{"compound": "Al2 Cu1", "system": "thin (101)-oriented layer, thickness ~10 Å, Ir replacing the outermost Cu atoms", "method": "PBE", "theoretical band gap Eg [eV]": 0.0}
{"compound": "In4 K1", "space_group": "I4/mmm, tetragonal", "method": "LDA", "theoretical band gap Eg [eV]": 0.0}
{"compound": "Ag2CuSbS4", "space_group": "Pmn21", "method": "HSE06", "theoretical band gap Eg [eV]": 0.8}
{"compound": "Br2 Cs1 H1", "space_group": "Cmce, orthorhombic", "method": "HSE06", "theoretical band gap Eg [eV]": 5.8}